MgZrRuPt (F-43m) was studied in r²SCAN, where its energy above hull equals 52 meV/atom, its cohesive energy equals 5.61 eV/atom, its states at Fermi level equals 0.13 per eV per atom, its unenhanced Sommerfeld coefficient equals 1.28 mJ/(mol K²), its density equals 10.38 g/cm³ and its formation energy with spin-orbit coupling equals -0.755 eV/atom. Within r2SCAN+rVV10, amorphous In50Ge30Si20 oxide (remark: a learned potential made the glass) is found to have a vibrational entropy at 300 K of 2.33 k_B per atom and a zero-point energy of 75.9 meV/atom.